First-principles data

At the DFT-r2SCAN level, rhombohedral scandium fluoride (ScF3) [R-3c, no. 167] (at T = 300 K) shows a lattice thermal conductivity within one 100 nm grain (a) of 3.8 W/(m K), a lattice thermal conductivity within one 100 nm grain (b) of 3.8 W/(m K) and a lattice thermal conductivity within one 100 nm grain (c) of 4.2 W/(m K). According to r²SCAN+U, orthorhombic NiBi2O6 [Pnnm, no. 58] (at T = 600 K) has a lattice thermal conductivity within one 100 nm grain (a) of 2.9 W/(m K), a lattice thermal conductivity within one 100 nm grain (b) of 6.0 W/(m K) and a lattice thermal conductivity within one 100 nm grain (c) of 3.1 W/(m K). At the r²SCAN+U level, rhombohedral BaMnS2O8 [R-3, no. 148] (at T = 600 K) shows a lattice thermal conductivity within one 100 nm grain (a) of 1.2 W/(m K), a lattice thermal conductivity within one 100 nm grain (b) of 1.2 W/(m K) and a lattice thermal conductivity within one 100 nm grain (c) of 0.96 W/(m K). At the r²SCAN+U level, double perovskite YNMO (at T = 300 K) shows a lattice thermal conductivity within one 100 nm grain (a) of 4.7 W/(m K), a lattice thermal conductivity within one 100 nm grain (b) of 4.6 W/(m K) and a lattice thermal conductivity within one 100 nm grain (c) of 4.9 W/(m K).